Simulation summary

Task: estimate the r2SCAN+U result for Sr3Fe2O4Cl2 (I4/mmm, #139).
Answer: c_v at 298 K 0.476 kJ/(kg K)

Q: What does r2SCAN+rVV10 give for Cd2Zn2Te3Se (C2, #5)?
A: The c_v at 298 K is 0.236 kJ/(kg K).

Task: estimate the r²SCAN result for Sr4LaO(BO3)3 (Cm).
Answer: c_v at 298 K 0.469 kJ/(kg K)

Task: estimate the r2SCAN+rVV10 result for Na4CdP2 (R-3m, #166).
Answer: c_v at 298 K 0.617 kJ/(kg K)

Q: What does r2SCAN+U give for CaCo2F6 (P-31m, #162)?
A: The c_v at 298 K is 0.712 kJ/(kg K).

Task: estimate the r2SCAN+U result for ZnCr2O4 (Fd-3m).
Answer: c_v at 298 K 0.540 kJ/(kg K)

Task: estimate the r2SCAN+U result for CuNiV4O12 (C2, #5).
Answer: c_v at 298 K 0.632 kJ/(kg K)

Q: What does r2SCAN+rVV10 give for Cs6InAs3 (P21/m)?
A: The c_v at 298 K is 0.216 kJ/(kg K).